{"compound": "cadmium mercury zinc selenide CdHgZn2Se4", "space_group": "No. 111", "system": "+4.5% shear strain between [110] and [001]", "method": "GGA-PBEsol", "remark": "without LO-TO splitting", "highest zone-center phonon frequency [cm-1]": 205}
{"compound": "Mo2TiS3Se3", "space_group": "No. 156", "method": "rVV10", "remark": "without LO-TO splitting", "highest zone-center phonon frequency [cm-1]": 376}